Computed values

Compound & Space group & Method & Convex hull distance ΔE_hull [meV atom⁻¹] & Energy of cohesion [eV atom⁻¹] & ρ_calc [g cm⁻³] & Formation energy per atom including spin-orbit coupling [eV atom⁻¹] \\
\hline
UPu2S4 & Pbam & r2SCAN meta-GGA & 77 & 5.43 & 8.25 & -1.982 \\